Simulation summary

- Sr2WVO6 (Fm-3m): r²SCAN magnetic moment per formula unit 0.00 μB
- CMn3Sn (Pm-3m): r²SCAN magnetic moment per formula unit 0.00 μB